## SnGe3Si6 (No. 119)
PET-OMAD-S (machine-learned potential) results
unit cell volume: 439.8 Å³
number of formula units Z: 2